Calculations on Mg6BeB2 (P31m) with DFT (PBEsol) yield a cell volume (18 atoms) of 306.4 Å³ and a volume per atom of 17.02 Å³.

Calculations on As (Pm-3m) with r²SCAN+rVV10 yield a cell volume of 19.72 Å³ and a number of atoms in the cell of 1.

Calculations on AgCd2AlSe4 (I-42m) with r2SCAN meta-GGA yield a cell volume of 427.2 Å³ and a number of formula units Z of 2.

With Stillinger-Weber (force field), we obtain for Hg2SSe (Pmn21) a cell volume of 212.6 Å³ and a number of formula units Z of 2.

With r2SCAN meta-GGA, we obtain for WMoRu2 (Pmm2) a cell volume of 58.92 Å³ and a number of formula units Z of 1.

Calculations on ZrCo2Si2 (I4/mmm) with r2SCAN meta-GGA yield a cell volume of 132.8 Å³ and a number of formula units Z of 2.

With WC, we obtain for rock-salt InAs (Fm-3m) a cell volume (8 atoms) of 181.3 Å³.

With r2SCAN meta-GGA, we obtain for Nd2Re3B6 (C2/c) a cell volume of 547.4 Å³, a number of formula units Z of 4 and a volume per atom of 12.44 Å³.

Calculations on TlBr (F-43m) with DFT (PBE) yield a cell volume (8 atoms) of 421.7 Å³ and a volume per atom of 52.71 Å³.

With r2SCAN meta-GGA, we obtain for Al2Si2O7 (P21/c) a cell volume (22 atoms) of 228.8 Å³ and a volume per atom of 10.40 Å³.

With MACE-MPA-0 (machine-learned potential), we obtain for LaAlO3 (Cm) a cell volume (Z = 4) of 293.8 Å³.

Calculations on PbPtSe (P3121) with r2SCAN meta-GGA yield a cell volume (9 atoms) of 212.4 Å³.